DFT results

alpha-potassium tetrafluoroargentate(II), (100) surface
functional: DFT-r2SCAN
VBM depth below vacuum: 6.2 eV

ordered InI$_{0.2}$Br$_{0.8}$ (space group #12)
functional: r²SCAN+rVV10
energy above the convex hull: 63 meV/atom
cohesion energy: 2.70 eV per atom
crystallographic density D$_{x}$: 5.07 g/cm3
formation enthalpy with spin-orbit coupling: -0.624 eV per atom